Calculated properties

Within r2SCAN, Ba$_3$Ce$_2$UN$_6$ in C2/m is found to have a heat of formation of -1.33 eV atom⁻¹.
Within r2SCAN, Ge2HCl5 in P21/c (remark: doubtful: it includes the strain energy of another functional's geometry) is found to have a heat of formation of -0.84 eV atom⁻¹.